DFT results

CuNbO3 (space group #148) was studied in GGA-PBEsol, where its cell volume (hexagonal axes, 30 atoms) equals 333.9 Å³.
SrIrGe3 (space group #107) was studied in r²SCAN, where its cell volume equals 202.5 Å³ and its number of atoms in the cell equals 10.